Computed values

Crystal; Symmetry; Functional; Result
LiMnSb; P4/nmm, tetragonal; r²SCAN+rVV10; "unit cell volume 116.5 Å³; number of atoms in the cell 6"
HfO6Pb2Sn; P4/mmm, tetragonal; PET-OMAD-S (machine-learned potential); "cell volume 137.0 Å³; number of atoms in the cell 10"
LiYbTe2; Fd-3m; DFT (r2SCAN); unit cell volume (64 atoms) 1785 Å³
As2BaIrNi; I-4m2, tetragonal; r²SCAN+rVV10; "unit cell volume 205.5 Å³; number of atoms in the cell 10; volume per atom 20.55 Å³"
Al3AsInP3; R3m, rhombohedral; PET-OMAD-S (machine-learned potential); "conventional cell volume (hexagonal axes) 533.4 Å³; number of formula units Z 3"
HgO16Zn15; Cm, monoclinic; B3LYP; "cell volume V 805.1 Å³; number of formula units Z 2"
monoclinic copper germanium sulfide; Cc, monoclinic; DFT-PBEsol; "unit cell volume 428.2 Å³; number of atoms in the cell 24"
GaSe2Zn; P3m1, trigonal; r²SCAN+D4; unit-cell volume (Z = 2) 191.4 Å³
tetragonal zinc diphosphide; -; DFT (r2SCAN); "cell volume 471.8 Å³; number of formula units Z 8; volume per atom 19.66 Å³"
hcp cobalt; P63/mmc, hexagonal; hybrid DFT (HSE06); "unit cell volume 24.16 Å³; number of atoms in the cell 2"
B3Ga2; C2/m, monoclinic; DFT (r2SCAN); cell volume V (160 atoms) 2022 Å³
Ge3MnTiWZr3; Immm, orthorhombic; DFT (r2SCAN); "conventional cell volume 635.4 Å³; number of atoms in the cell 36"
MgAgAs-type AuScSn; -; r²SCAN+rVV10; unit cell volume (12 atoms) 267.0 Å³
Au2Cs5; C2/c, monoclinic; DFT (r2SCAN); "cell volume 1673 Å³; number of atoms in the cell 28"
InLa2Te; R-3m, rhombohedral; r²SCAN+rVV10; "volume of the conventional unit cell (hexagonal axes, 12 atoms) 414.0 Å³; volume per atom 34.50 Å³"
A-lanthanum(III) oxide; -; DFT-PBEsol; "volume of the conventional unit cell 80.03 Å³; number of atoms in the cell 5"
CoNiSi2; P21, monoclinic; DFT (r2SCAN); "unit cell volume (Z = 2) 86.08 Å³; volume per atom 10.76 Å³"
Cr2O6V; P42/mnm, tetragonal; DFT (r2SCAN); "volume of the unit cell 172.3 Å³; number of atoms in the cell 18; volume per atom 9.570 Å³"
Fe2GaMn; I4/mmm, tetragonal; SevenNet-l3i5 (machine-learned potential); cell volume V (Z = 2) 93.45 Å³
CrB-type GeY; Cmcm, orthorhombic; DFT (LDA); "unit cell volume 172.6 Å³; number of atoms in the cell 8"
AgSn; P63/mmc, hexagonal; DFT (r2SCAN); conventional cell volume (Z = 2) 92.67 Å³
Mo2SSe3; P-3m1, trigonal; PBE+D3(BJ); "volume of the unit cell 229.2 Å³; number of atoms in the cell 12"
Ba2InNSr; P4/mmm, tetragonal; DFT (r2SCAN); "unit cell volume 165.2 Å³; number of formula units Z 1; volume per atom 33.04 Å³"
TiW3; Cmmm, orthorhombic; DFT-PBEsol; "unit cell volume 125.3 Å³; number of atoms in the cell 8"
Ta3VSe10; Amm2; PET-OMat-S+D3(BJ) (machine-learned potential); "unit cell volume 876.1 Å³; number of atoms in the cell 28"
PdGe2; Cmce; DFT (r2SCAN); "unit cell volume 417.1 Å³; number of atoms in the cell 24"
NbAlN2; P3m1; MS-PBEl; unit-cell volume (Z = 1) 48.14 Å³
Hf2PbH2; P-3m1; rev-vdW-DF2; "unit cell volume 72.85 Å³; number of atoms in the cell 5"
B3InMg2; C2/m, monoclinic; DFT (r2SCAN); "volume of the conventional unit cell 312.0 Å³; number of formula units Z 4"
Br6PRb; C2/m, monoclinic; hybrid DFT (HSE06); "unit cell volume 599.6 Å³; number of formula units Z 2; volume per atom 37.47 Å³"
Rh6Bi2As3; P-6m2; DFT-PBE; "conventional cell volume (11 atoms) 188.8 Å³; volume per atom 17.16 Å³"
Ge2Lu2Mg; P4/mbm, tetragonal; DFT-PBEsol; "volume of the unit cell (Z = 2) 204.0 Å³; volume per atom 20.40 Å³"